Simulation summary

## half-Heusler NiLuSb
PBE results
volume of the conventional unit cell (Z = 4): 249.5 Å³
volume per atom: 20.79 Å³

## K2NaNpBr6 [P21/c]
r²SCAN+U results
cell volume: 687.4 Å³
number of atoms in the cell: 20
volume per atom: 34.37 Å³